[r2SCAN] GdAgO2 (R-3m): unit cell volume (hexagonal axes) = 206.6 Å³, number of atoms in the cell = 12, volume per atom = 17.22 Å³
[HSE06+D3(BJ)] BiSbSTeSe (Cm): unit cell volume (Z = 4) = 543.4 Å³
[PET-OMAD-S (machine-learned potential)] BaSnO₃ (No. 11): unit cell volume (10 atoms) = 209.2 Å³
[r2SCAN] RuRhAl₂ (No. 225): unit cell volume = 210.8 Å³, number of atoms in the cell = 16